DFT results

At the r2SCAN+D3(BJ) level, Li2SiS3 (space group Cc) shows a volume of the conventional unit cell (24 atoms) of 457.8 Å³ and a volume per atom of 19.08 Å³. At the MACE-MPA-0 (machine-learned potential) level, CuGaOSe (space group P3m1) shows a volume of the conventional unit cell of 68.38 Å³ and a number of atoms in the cell of 4. At the PET-MAD-S 1.6+D3(BJ) (machine-learned potential) level, Ga3InSb4 (space group P3m1) shows a volume of the conventional unit cell of 239.2 Å³ and a number of atoms in the cell of 8. At the r²SCAN level, Ti5In6 (space group Immm) shows a volume of the conventional unit cell of 441.8 Å³ and a number of formula units Z of 2. According to r²SCAN, Sr2PdAg intermetallic (space group P4/mmm) has a volume of the conventional unit cell of 109.5 Å³, a number of atoms in the cell of 4 and a volume per atom of 27.38 Å³. According to r²SCAN, V3Cr2C2N3 (space group R3m) has a volume of the conventional unit cell (hexagonal axes) of 269.9 Å³ and a number of formula units Z of 3. According to SevenNet-0 (machine-learned potential), WP2 (space group Cmc21) has a volume of the conventional unit cell (12 atoms) of 179.9 Å³ and a volume per atom of 14.99 Å³. According to rev-vdW-DF2, the titanium tantalum carbide Ti2TaC3 (space group P-3m1) has a volume of the conventional unit cell of 62.69 Å³ and a number of atoms in the cell of 6. According to GGA-PBEsol, zinc-blende CdSe (space group F-43m) has a volume of the conventional unit cell (Z = 4) of 225.0 Å³. According to r²SCAN, NaPd7O12 (space group Im-3) has a volume of the conventional unit cell of 431.2 Å³, a number of formula units Z of 2 and a volume per atom of 10.78 Å³. According to r²SCAN, the tantalum tungsten vanadium germanide TaWV2Ge2 (space group P4mm) has a volume of the conventional unit cell of 88.83 Å³ and a number of atoms in the cell of 6. At the r²SCAN level, CoNiPt intermetallic (space group Imm2) shows a volume of the conventional unit cell of 74.40 Å³ and a number of formula units Z of 2. At the GFN1-xTB (tight binding) level, wurtzite indium phosphide shows a volume of the conventional unit cell of 106.8 Å³ and a number of atoms in the cell of 4. At the SevenNet-l3i5 (machine-learned potential) level, NaAg2SbS4 (space group I-42m) shows a volume of the conventional unit cell (16 atoms) of 419.2 Å³. At the HSE06+D3(BJ) level, β-hafnium nitride bromide (space group R-3m) shows a volume of the conventional unit cell (hexagonal axes, Z = 6) of 319.5 Å³. At the SCAN level, the copper oxide Cu9O2 (space group C2/m) shows a volume of the conventional unit cell of 507.3 Å³, a number of formula units Z of 4 and a volume per atom of 11.53 Å³.